Calculated properties

At the r²SCAN level, NaSr3Be3(BO3)3F4 (space group R3m) (at 300 K) shows a lattice thermal conductivity κ_L in the a direction of 1.6 W/(m·K), a phonon thermal conductivity along b of 1.6 W/(m·K) and a phonon thermal conductivity parallel to c of 1.5 W/(m·K).

At the r2SCAN with HSE06 band edges level, a Fe interstitial (Fe_i) in α-silicon nitride (space group P31c) (remark: further charges may be stable) shows a (+2/+1) CTL above the VBM of 1.78 eV, a (+2/+1) CTL below the CBM of 4.35 eV, a (+1/-2) CTL above the VBM of 4.77 eV and a (+1/-2) CTL below the CBM of 1.37 eV.

According to CHGNet 0.3.0 (machine-learned potential), ilmenite-type lithium niobate (space group R-3) (biaxially strained by +2% in the (11-20) plane, cell otherwise fixed) has a lowest optical phonon frequency at Γ (imaginary shown as negative) of 22.30 cm-1.

At the r²SCAN level, CrN (chromium nitride) (space group Immm) shows a stiffness matrix element C11 of 497 GPa, a stiffness matrix element C12 of 194 GPa, a stiffness matrix element C13 of 82.5 GPa, a stiffness matrix element C22 of 576 GPa, a stiffness matrix element C23 of 100 GPa and a stiffness matrix element C33 of 585 GPa.

According to r²SCAN, Na2Cu2P2O7F2 (space group C2/c) has an effective hole mass along the crystallographic c axis of 3.8 m_0 and a b-axis hole mass m_h,b of 7.3 m_0.

At the r2SCAN+rVV10 shifted to the HSE06 gap level, Cs8As2Te (space group Immm) shows a zero-frequency electronic refractive index of 2.48, a high-frequency dielectric constant of 6.13, a n(589 nm) of 2.83, an optical anisotropy Δn in the long-wavelength limit of 0.065, a birefringence at 589 nm of 0.373 and a direct absorption onset at α = 1 μm⁻¹ of 1.50 eV.

According to r²SCAN, Zn2PdBa8 (space group C2/m) has a formation energy per atom of -0.14 eV/atom.

At the GGA-PBEsol level, Ir3Mn (space group Pm-3m) shows a mass density of 19.48 g/cm³, an average nearest-neighbor distance of 2.670 Å, a unit-cell parameter a of 3.776 Å and an average nearest-neighbor distance at the 12-coordinate Mn site of 2.670 Å.

According to PET-OMat-S (machine-learned potential), AuKTe2 (space group P4/mbm) (lattice parameters set to KAuSe2 values) has a lowest optical phonon frequency at Γ (imaginary shown as negative) of 19.30 cm-1.

At the r²SCAN level, IrGe2 (space group C2/m) shows a ρλ figure of merit along the worst transport axis of 35.6 ×10⁻¹⁶ Ω m².

According to r²SCAN, CdSiAs2 (cadmium silicon arsenide) (space group Amm2) has a formation energy per atom of -0.05 eV/atom. As measured, CdSiAs2 (I-42d) has a formation enthalpy of -74.5 kJ/mol.

According to GGA-PBEsol, AlPb2Ir3 (space group P4/mmm) has a lowest optical phonon frequency at Γ (imaginary shown as negative) of 15.95 cm-1.

At the r2SCAN+U and HSE06 level, MnTeO3 (manganese tellurite) (space group Pnma) shows a high-frequency dielectric constant of 4.48, an ε_ionic of 12.5, a real part of the refractive index of 2.12, a n_max − n_min of 0.137, a normal-incidence reflectance below the band gap of 0.128 and an electronic contribution to the polarizability of 8.43 Å³ per formula unit.

According to r²SCAN, the (100) surface plane of AuBa (space group Pnma) (outermost layer Ba, subsurface Au) has a work function φ of 2.05 eV.

According to GGA-PBEsol, a (110) surface slab of Sc5GeS4 (~12 Å slab cut parallel to {210} of the cubic parent structure, with Y occupying the outermost Sc sites) has a work function φ of 2.38 eV.

At the r2SCAN with HSE06 band edges level, Al on Be's site in BeCdGe2P4 (space group I-4) (in the growth that favours it most) (remark: further charges may be stable) shows a formation energy at the VBM for charge state +1 of -0.83 eV.

According to MACE-MPA-0+D3(BJ) (machine-learned potential), PdIn7Sb8 (space group Cm) (closely spaced dopants) has a binding energy E_b of the defect pair (negative for attraction) of 0.127 eV.

At the optB86b-vdW level, Zr2TiHfN (space group Pmmm) shows a mean density of states in a window of roughly ±0.4 eV centred on E_F of 0.962 states/eV per atom.

At the r2SCAN with HSE06 band edges level, interstitial Ca in CaWO4 (space group I41/a) (in the growth that favours it most) (remark: further charges may be stable) shows a defect formation energy E^f for a mid-gap Fermi level of 2.29 eV.

At the HSE level, Na2LiMnAs2 (space group Ibam) shows a calculated E_g (one spin channel) of 1.88 eV.

According to r²SCAN, Pd2PtAu2 (space group R-3m) (remark: metallic, and in good metals electrons carry most of the heat) has a B/G ratio of 4.26, a longitudinal sound velocity of 3.80 km/s, a transverse sound velocity of 1.61 km/s, an average sound velocity of 1.82 km/s, a Debye temp. of 215 K and a κ_L,min of 0.61 W/(m·K).

According to r²SCAN, InPt3Na2 (space group R-3m) has a CIELAB lightness of 81, a CIELAB red-green coordinate a* of -1, a CIELAB yellow-blue coordinate b* of 3 and a chroma in the CIE L*a*b* colour space of 3.

At the r2SCAN+D3(BJ) level, Te2O3F2 (space group P-1) (uniaxially strained by +2.4% along [100]) shows a calculated bandgap of 3.86 eV.

At the DFT-LDA level, Ga3Al5Rh8 (space group P1) (P1-ordered, unlike-pair fraction 58%) (remark: doubtful: it includes the strain energy of another functional's geometry) shows a formation energy per atom of -0.83 eV/atom.